Simulation summary

r2SCAN predicts that tetragonal Hf₂Pd₉Te [P4/mmm] has a 5p orbital population per Te atom (occupied states) of 4.1 and a Te 5p-band center vs. EF (occupied states) of -4.53 eV. r2SCAN predicts that tetragonal Ba₂Pt₃AgZn₄ [P-4m2] has a 3d orbital population per Zn atom (occupied states) of 10 and a Zn 3d-band center vs. EF (occupied states) of -7.35 eV. r2SCAN+rVV10 predicts that cubic Ba₃ZnO [Pm-3m] has a 5p orbital population per Ba atom (occupied states) of 5.9, a Ba 5p-band center vs. EF (occupied states) of -14.31 eV, a 3d orbital population per Zn atom (occupied states) of 10, a Zn 3d-band center vs. EF (occupied states) of -6.87 eV, a 2p orbital population per O atom (occupied states) of 5.3 and an O 2p-band center vs. EF (occupied states) of -4.04 eV. r2SCAN+U gives trigonal Rb₃Mg₂PuCl₉ [P-3m1] a 4p orbital population per Rb atom (occupied states) of 6.0, an occupied Rb 4p band centre relative to the VBM of -13.47 eV, a 6d orbital population per Pu atom (occupied states) of 1.0, an occupied Pu 6d band centre relative to the VBM of -6.26 eV, a 5f orbital population per Pu atom (occupied states) of 6.0 and an occupied Pu 5f band centre relative to the VBM of -0.38 eV. r2SCAN gives V2CoSi [Ama2] a 3d orbital population per V atom (occupied states) of 4.1, a V 3d-band center vs. EF (occupied states) of -2.17 eV, a 3d orbital population per Co atom (occupied states) of 7.9, a Co 3d-band center vs. EF (occupied states) of -2.60 eV, a 3p orbital population per Si atom (occupied states) of 3.2 and a Si 3p-band center vs. EF (occupied states) of -4.29 eV. r2SCAN predicts that tetragonal MnPt₅Ge [P4/mmm] has a 4p orbital population per Ge atom (occupied states) of 2.8 and a Ge 4p-band center vs. EF (occupied states) of -4.70 eV. r2SCAN+rVV10 predicts that triclinic C₁₀H₁₇Cl₅ORuS₂ [P-1] has a 4d orbital population per Ru atom (occupied states) of 7.0, an occupied Ru 4d band centre relative to the VBM of -2.24 eV, a 1s orbital population per H atom (occupied states) of 0.7, an occupied H 1s band centre relative to the VBM of -5.70 eV, a 2p orbital population per C atom (occupied states) of 2.9 and an occupied C 2p band centre relative to the VBM of -5.40 eV. r2SCAN predicts that cubic NaCa₂TcH₆ [Fm-3m] has a 4d orbital population per Tc atom (occupied states) of 6.8, an occupied Tc 4d band centre relative to the VBM of -0.99 eV, a 1s orbital population per H atom (occupied states) of 1.4 and an occupied H 1s band centre relative to the VBM of -3.95 eV. r2SCAN predicts that orthorhombic TlBaVO₄ [Pnma] has a 3d orbital population per V atom (occupied states) of 3.0, an occupied V 3d band centre relative to the VBM of -2.83 eV, a 2p orbital population per O atom (occupied states) of 4.9 and an occupied O 2p band centre relative to the VBM of -1.80 eV. r2SCAN gives tetragonal CaCo₂AsP [I4mm] a 3p orbital population per P atom (occupied states) of 3.9 and a P 3p-band center vs. EF (occupied states) of -4.80 eV. r2SCAN+U predicts that rhombohedral Cs₂VW₃O₁₂ [R-3m] has a 2p orbital population per O atom (occupied states) of 4.9 and an occupied O 2p band centre relative to the VBM of -4.09 eV. r2SCAN gives hexagonal Co₆Si₂B [P-62m] a 3d orbital population per Co atom (occupied states) of 7.9, a Co 3d-band center vs. EF (occupied states) of -2.51 eV, a 3p orbital population per Si atom (occupied states) of 3.1, a Si 3p-band center vs. EF (occupied states) of -5.06 eV, a 2p orbital population per B atom (occupied states) of 2.8 and a B 2p-band center vs. EF (occupied states) of -4.82 eV.